[DFT-r2SCAN] cubic Fe2HfSb in Fm-3m, no. 225: states at Fermi level with spin-orbit coupling = 0.29 per eV per atom